Calculated properties

We ran GGA-PBE on tetragonal ordered Ge0.125Si0.875 (I-42m, tetragonal) and found that its ρ is 2.69 g/cm³, its energy relative to the most stable decomposition products is 7 meV atom⁻¹ and its atomisation energy per atom is 4.45 eV atom⁻¹.

When Rb2B4O7 (Fdd2) is calculated with r2SCAN+rVV10, the ρ is 2.99 g/cm³ and the atomisation energy per atom is 6.15 eV atom⁻¹.

When cubic intermetallic CaGa (Pm-3m, cubic) is calculated with r²SCAN, the ρ is 3.75 g/cm³, the energy relative to the most stable decomposition products is 57 meV atom⁻¹, the atomisation energy per atom is 2.94 eV atom⁻¹ and the density of states at the Fermi energy is 0.43 per eV per atom.

We ran r2SCAN+U on trigonal VMgICl3 (P3m1, trigonal) and found that its ρ is 3.29 g/cm³ and its energy relative to the most stable decomposition products is 46 meV atom⁻¹.

In experiments on AgBiTe2 (phase not stated), the density is 8.14 g/cm³ (X-ray density). When AgBiTe2 (P63mc) is calculated with r2SCAN+rVV10, the ρ is 7.33 g/cm³, the energy relative to the most stable decomposition products is 28 meV atom⁻¹ and the atomisation energy per atom is 2.85 eV atom⁻¹.

We ran r²SCAN on hexagonal lithium silver chloride LiAgCl2 (P63mc, hexagonal) and found that its ρ is 4.02 g/cm³, its energy relative to the most stable decomposition products is 26 meV atom⁻¹ and its atomisation energy per atom is 3.09 eV atom⁻¹.

When orthorhombic Mn2Sr2SbAs3 (Imm2, orthorhombic) is calculated with r2SCAN+rVV10, the ρ is 5.45 g/cm³.

We ran r²SCAN on La7Ni9 (Pm-3m) and found that its ρ is 7.74 g/cm³, its energy relative to the most stable decomposition products is 157 meV atom⁻¹, its atomisation energy per atom is 4.45 eV atom⁻¹ and its density of states at the Fermi energy is 0.98 per eV per atom.

When triclinic cesium copper chloride Cs10Cu9Cl20 (P-1, triclinic) is calculated with r²SCAN, the ρ is 3.25 g/cm³, the energy relative to the most stable decomposition products is 29 meV atom⁻¹ and the atomisation energy per atom is 3.21 eV atom⁻¹.

We ran r²SCAN on tetragonal WEuN2H (P4/mmm, tetragonal) and found that its ρ is 10.39 g/cm³, its energy relative to the most stable decomposition products is -65 meV atom⁻¹, its atomisation energy per atom is 5.24 eV atom⁻¹ and its density of states at the Fermi energy is 0.51 per eV per atom.

When hexagonal intermetallic Li17Sr2 (P6/mmm, hexagonal) is calculated with r²SCAN, the ρ is 1.01 g/cm³, the energy relative to the most stable decomposition products is 25 meV atom⁻¹, the atomisation energy per atom is 1.58 eV atom⁻¹ and the density of states at the Fermi energy is 0.56 per eV per atom.

We ran r2SCAN+D4 on orthorhombic TaTeSe (Pmma, orthorhombic) and found that its ρ is 8.50 g/cm³ and its density of states at the Fermi energy is 0.567 per eV per atom.

As measured, MgB7 (Imma) has a density of 2.59 g/cm³ (MgAlB14 type, powder). We ran r²SCAN on orthorhombic magnesium boride MgB7 (Imma, orthorhombic) and found that its ρ is 2.64 g/cm³, its energy relative to the most stable decomposition products is -30 meV atom⁻¹ and its atomisation energy per atom is 5.79 eV atom⁻¹.

When Cs2CuO2 (Ibam) is calculated with r²SCAN, the ρ is 5.22 g/cm³, the energy relative to the most stable decomposition products is 164 meV atom⁻¹ and the atomisation energy per atom is 3.19 eV atom⁻¹.

We ran r²SCAN on CuBO2 (I-42d) and found that its ρ is 5.51 g/cm³, its energy relative to the most stable decomposition products is 232 meV atom⁻¹ and its atomisation energy per atom is 5.54 eV atom⁻¹.

In the lab, ZrS2 (P-3m1) shows a density of 3.87 g/cm³ (hexagonal). We ran r2SCAN+D4 on 1T-ZrS2 and found that its ρ is 3.71 g/cm³ and its energy relative to the most stable decomposition products is -57 meV atom⁻¹.

We ran r2SCAN+rVV10 on tetragonal lithium barium tin selenide Li2BaSnSe4 (I-42m, tetragonal) and found that its ρ is 4.53 g/cm³, its energy relative to the most stable decomposition products is -35 meV atom⁻¹ and its atomisation energy per atom is 3.82 eV atom⁻¹.

We ran r2SCAN+D4 on hexagonal bismuth aluminum telluride BiAlTe3 (P63mc, hexagonal) and found that its ρ is 5.93 g/cm³ and its energy relative to the most stable decomposition products is 57 meV atom⁻¹.

When cubic NaKSiF6 (F-43m, cubic) is calculated with r²SCAN, the ρ is 2.73 g/cm³, the energy relative to the most stable decomposition products is 15 meV atom⁻¹ and the atomisation energy per atom is 4.69 eV atom⁻¹.

When tetragonal intermetallic Mg4CdIn (P4/mmm, tetragonal) is calculated with r²SCAN, the ρ is 4.04 g/cm³, the atomisation energy per atom is 1.79 eV atom⁻¹ and the density of states at the Fermi energy is 0.35 per eV per atom.

Experiment gives SbTeI (Pnma) a density of 5.96 g/cm³ (298 K, X-ray). When SbTeI (C2/m) is calculated with r2SCAN+rVV10, the ρ is 5.84 g/cm³, the energy relative to the most stable decomposition products is -28 meV atom⁻¹ and the atomisation energy per atom is 2.51 eV atom⁻¹.

Experiment gives KCrSnS4 (trigonal) a density of 3.06 g/cm³ (115 K, calculated from X-ray cell). We ran r2SCAN+rVV10 on monoclinic potassium chromium tin sulfide KCrSnS4 (P21/m, monoclinic) and found that its ρ is 3.31 g/cm³, its energy relative to the most stable decomposition products is -41 meV atom⁻¹ and its atomisation energy per atom is 3.95 eV atom⁻¹.

When Eu2Os3B5 (C2) is calculated with r²SCAN, the ρ is 10.81 g/cm³, the energy relative to the most stable decomposition products is -63 meV atom⁻¹, the atomisation energy per atom is 6.44 eV atom⁻¹ and the density of states at the Fermi energy is 0.57 per eV per atom.

We ran r2SCAN+D3(BJ) on rhombohedral Al2Se2Te (R-3m, rhombohedral) and found that its ρ is 4.865 g/cm³, its mean NN distance is 2.558 Å, its a is 3.759 Å, its lattice parameter c is 28.40 Å and its avg. NN distance at the Al site (3 neighbors) is 2.468 Å.

We ran r²SCAN on hexagonal titanium niobium silicide TiNbSi (P-62m, hexagonal) and found that its ρ is 5.90 g/cm³, its energy relative to the most stable decomposition products is -26 meV atom⁻¹, its atomisation energy per atom is 5.98 eV atom⁻¹ and its density of states at the Fermi energy is 0.59 per eV per atom.

When trigonal intermetallic Hf3Mn2Ir (P-3m1, trigonal) is calculated with r²SCAN, the ρ is 13.13 g/cm³, the atomisation energy per atom is 5.86 eV atom⁻¹ and the density of states at the Fermi energy is 0.87 per eV per atom.

Experimentally, SrSeO4 (monoclinic, P21/c) has a density of 4.23 g/cm³. We ran r²SCAN on orthorhombic SrSeO4 (Cmcm, orthorhombic) and found that its ρ is 4.03 g/cm³, its energy relative to the most stable decomposition products is 15 meV atom⁻¹ and its atomisation energy per atom is 4.46 eV atom⁻¹.

When Zr4AlSi (P4/mcc) is calculated with r²SCAN, the ρ is 5.76 g/cm³, the energy relative to the most stable decomposition products is 24 meV atom⁻¹, the atomisation energy per atom is 5.76 eV atom⁻¹ and the density of states at the Fermi energy is 0.73 per eV per atom.

When cubic titanium iron antimonide Ti4Fe5Sb4 (P-43m, cubic) is calculated with r²SCAN, the ρ is 7.37 g/cm³, the energy relative to the most stable decomposition products is 69 meV atom⁻¹, the atomisation energy per atom is 4.30 eV atom⁻¹ and the density of states at the Fermi energy is 0.48 per eV per atom.

When CeAu2In (Fm-3m) is calculated with r²SCAN, the ρ is 11.94 g/cm³, the atomisation energy per atom is 4.03 eV atom⁻¹ and the density of states at the Fermi energy is 0.58 per eV per atom.

We ran r²SCAN on Gd2Lu3Pb3 (P63/mcm) and found that its ρ is 10.65 g/cm³, its energy relative to the most stable decomposition products is 21 meV atom⁻¹, its atomisation energy per atom is 4.30 eV atom⁻¹ and its density of states at the Fermi energy is 0.42 per eV per atom.

When cubic CsTeO3 (Fm-3m, cubic) is calculated with r²SCAN, the ρ is 6.83 g/cm³, the energy relative to the most stable decomposition products is 298 meV atom⁻¹ and the atomisation energy per atom is 3.42 eV atom⁻¹.